DFT results

Compound	Space group	Method	Remark	Result
TaPdBa2O6	Fm-3m	r²SCAN	-	cell volume V (40 atoms) 550.0 Å³
MgGaC2N4F	P-1	r2SCANh	-	cell volume V (18 atoms) 208.8 Å³; volume per atom 11.60 Å³
Al4CuCo2	I4/mmm	PBEsol	-	cell volume V 186.3 Å³; number of formula units Z 2; volume per atom 13.30 Å³
AuRb4ICl2	P2/m	r²SCAN	-	cell volume V (Z = 1) 328.8 Å³
Zr2BiLiO6	P4/mmm	SevenNet-0 (machine-learned potential)	-	cell volume V (Z = 1) 142.4 Å³
ZnMg2O3	Immm	WC	-	cell volume V 127.2 Å³; number of formula units Z 2
AlPtRhMg	F-43m	OFR2	-	cell volume V 224.7 Å³; number of atoms in the cell 16; volume per atom 14.04 Å³
SnSi4C3Ge2	Cm	PET-OMAD-S (machine-learned potential)	-	cell volume V (20 atoms) 297.2 Å³
tetragonal CoFe	-	mBEEF	-	cell volume V (Z = 1) 22.71 Å³; volume per atom 11.36 Å³
YGa2	P6/mmm	revTPSS	-	cell volume V 60.99 Å³; number of atoms in the cell 3
Sr3Mn2O5	Cmmm	SevenNet-l3i5 (machine-learned potential)	-	cell volume V (20 atoms) 297.6 Å³
CaRu2C2	C2/m	r²SCAN	-	cell volume V (10 atoms) 157.7 Å³; volume per atom 15.77 Å³
CuSc3O	Pm-3m	r2SCAN+rVV10	-	cell volume V (Z = 1) 80.04 Å³
MgGeIn2Ga2O8	Cm	SevenNet-0 (machine-learned potential)	doubtful: it relaxed to a cell whose proportions differ from the given one's by over 8%	cell volume V 352.8 Å³; number of atoms in the cell 28
Ti3HfLa2Ba2O10N2	P1	r²SCAN	-	cell volume V 259.6 Å³; number of formula units Z 1
YNi2Au3	F-43m	r²SCAN	-	cell volume V (192 atoms) 3172 Å³; volume per atom 16.52 Å³
La	Im-3m	PBE+D3	-	cell volume V (2 atoms) 73.62 Å³
ZnTe	-	bond-order (force field)	-	cell volume V (Z = 4) 219.1 Å³
Zr8Zn2GaPd	P422	PET-OMat-S (machine-learned potential)	-	cell volume V 242.7 Å³; number of atoms in the cell 12; volume per atom 20.22 Å³
MgLi2GeS4	I-4	B3PW91	-	cell volume V 337.7 Å³; number of formula units Z 2
PbSiC	P-3m1	MS1	-	cell volume V (6 atoms) 129.5 Å³
Mn3La2Ge5	Ibam	PBE	-	cell volume V 755.2 Å³; number of atoms in the cell 40; volume per atom 18.88 Å³
NiSr2BaO4	C2/c	HSE06	-	cell volume V 528.0 Å³; number of formula units Z 4
Sn2Lu2O7	P4_12_12	HSE06	-	cell volume V 623.0 Å³; number of atoms in the cell 44
AlIn2P3	Imm2	PBEsol	-	cell volume V 283.0 Å³; number of atoms in the cell 12
CuFe2Zr3	P4/mmm	PET-OMat-S (machine-learned potential)	-	cell volume V (6 atoms) 98.66 Å³
BeCdHgSe3	P3m1	LDA	-	cell volume V (Z = 1) 141.8 Å³; volume per atom 23.63 Å³
BeF2	Ia-3d	r2SCAN0	-	cell volume V (Z = 24) 906.5 Å³
Ga4ZnPd3La2	P-4m2	r²SCAN	-	cell volume V (Z = 1) 196.5 Å³
Al3InAs4	Pm	PBE	-	cell volume V 199.1 Å³; number of formula units Z 1
TbSb3S6	P2_1/m	r2SCAN+rVV10	-	cell volume V (20 atoms) 488.6 Å³
NiMnGe	Pnma	r²SCAN	-	cell volume V 157.9 Å³; number of atoms in the cell 12; volume per atom 13.16 Å³